Simulation summary

At the r2SCAN + SOC level, CrMn2CoN in P4/mmm shows a magnetic polarization J (spin only) of 1.06 T.
At the r2SCAN + SOC level, Sc2Mn3Rh in P63/mmc shows a magnetic polarization J (spin only) of 0.29 T.